Calculated properties

With PET-OMat-S (machine-learned potential), we obtain for cubic MoMn₂Si [Fm-3m] a volume of the unit cell (16 atoms) of 193.1 Å³.

Calculations on monoclinic C₇H₄ClFO [P2₁/c] with r2SCAN+rVV10 yield a volume of the unit cell of 627.8 Å³, a number of atoms in the cell of 56 and a volume per atom of 11.21 Å³.

With r²SCAN, we obtain for tetragonal Tl₂ZnF₄ [I4/mmm] a volume of the unit cell (Z = 2) of 234.6 Å³.

Calculations on orthorhombic Hg₂Zn₃Se₄Te [Imm2] with GGA-PBEsol yield a volume of the unit cell of 519.3 Å³, a number of formula units Z of 2 and a volume per atom of 25.96 Å³.

Calculations on Ti2MnNi3Sb3 [Amm2] with r²SCAN yield a volume of the unit cell of 292.7 Å³ and a number of formula units Z of 2.

Calculations on tetragonal ZrIr₈ [I4/mmm] with GFN1-xTB (tight binding) yield a volume of the unit cell (Z = 2) of 298.4 Å³ and a volume per atom of 16.58 Å³.

With r2SCAN+rVV10, we obtain for Cu3BrCl2 [I4/mmm] a volume of the unit cell of 204.7 Å³ and a number of formula units Z of 2.

Calculations on monoclinic Ca₂Ag₃AuSi₂S₈ [P2] with GGA-PBEsol yield a volume of the unit cell of 330.7 Å³, a number of atoms in the cell of 16 and a volume per atom of 20.67 Å³.

Calculations on monoclinic Cu₂Ga₂Se₃S [C2] with r²SCAN yield a volume of the unit cell (16 atoms) of 335.4 Å³.

Calculations on hexagonal La₃Sb₂Te₃ [P6₃/mcm] with GGA-PBEsol yield a volume of the unit cell of 492.0 Å³, a number of formula units Z of 2 and a volume per atom of 30.75 Å³.

With r2SCAN+D3(BJ), we obtain for monoclinic TiPtSTe₃ [Pm] a volume of the unit cell (Z = 1) of 149.5 Å³.

Calculations on body-centered cubic K with SevenNet-l3i5 (machine-learned potential) yield a volume of the unit cell (2 atoms) of 165.9 Å³.

Calculations on Sr2ZnI6 [Pc] with r²SCAN yield a volume of the unit cell (Z = 8) of 3236 Å³.

With GGA-PBEsol, we obtain for YHfCu2 [P4/mmm] a volume of the unit cell (Z = 1) of 72.79 Å³.

With r²SCAN, we obtain for ZrIr [Pnma] a volume of the unit cell (8 atoms) of 146.9 Å³.

Calculations on monoclinic ZnY₄Se₇ [Cm] with r²SCAN yield a volume of the unit cell of 595.4 Å³ and a number of atoms in the cell of 24.

With r²SCAN, we obtain for tetragonal Nb₄Ni₅Sn₅ [I-4] a volume of the unit cell (28 atoms) of 521.6 Å³.

With r²SCAN, we obtain for tetragonal Ti₁₂CoAl₃ [P4/mmm] a volume of the unit cell of 259.8 Å³, a number of formula units Z of 1 and a volume per atom of 16.24 Å³.

Calculations on Cu2TlS2 [I4/mmm] with GGA-PBEsol yield a volume of the unit cell (10 atoms) of 182.9 Å³ and a volume per atom of 18.29 Å³.

With SevenNet-l3i5 (machine-learned potential), we obtain for orthorhombic CdGeAs₂ [Aem2] a volume of the unit cell of 848.7 Å³ and a number of atoms in the cell of 32.

With PET-OMAD-S (machine-learned potential), we obtain for rhombohedral TiMo₄ [R-3m] a volume of the unit cell (hexagonal axes, 15 atoms) of 228.9 Å³ and a volume per atom of 15.26 Å³.

Calculations on rhombohedral Pt₃Cu₅ [R-3m] with r²SCAN yield a volume of the unit cell (hexagonal axes) of 316.1 Å³ and a number of formula units Z of 3.

Calculations on In2Al3P4Sb [Cm] with PET-OMat-S (machine-learned potential) yield a volume of the unit cell of 489.6 Å³ and a number of atoms in the cell of 20.

With r²SCAN, we obtain for triclinic Mg₂CdZn₂S₅ [P1] a volume of the unit cell of 436.6 Å³ and a number of formula units Z of 2.

With r²SCAN, we obtain for GeSnSTe [P4/mmm] a volume of the unit cell (4 atoms) of 103.7 Å³.

With r2SCAN+U, we obtain for K3MoO5 [P4/nmm] a volume of the unit cell of 365.2 Å³ and a number of atoms in the cell of 18.

With HSE06+D3, we obtain for tetragonal SrMoO₄ a volume of the unit cell (24 atoms) of 342.0 Å³.

With r2SCAN+rVV10, we obtain for tetragonal MgSc [P4/mmm] a volume of the unit cell of 46.23 Å³ and a number of formula units Z of 1.

Calculations on tetragonal Mg₂Ni₂MnF₁₀ [P4₂/mnm] with r2SCAN+U yield a volume of the unit cell (30 atoms) of 342.9 Å³ and a volume per atom of 11.43 Å³.

Calculations on orthorhombic Li₄AsN₃ [Ibca] with r²SCAN yield a volume of the unit cell (Z = 8) of 604.2 Å³.

Calculations on monoclinic K₂Ag₄S₃ [C2/m] with r2SCANh yield a volume of the unit cell (36 atoms) of 824.8 Å³.

Calculations on monoclinic SnSi₃ [Cm] with r²SCAN yield a volume of the unit cell (8 atoms) of 188.2 Å³.